Simulation summary

Crystal	Symmetry	Method	Lowest Fermi level attainable by p-type doping, referenced to the VBM [eV]
Te2O5	P21, No. 4	the study of doping limits (r2SCAN, against HSE06's band edges)	0.98
In3Se3S	P-3m1	the study of doping limits (r2SCAN+rVV10, against HSE06's band edges)	0.49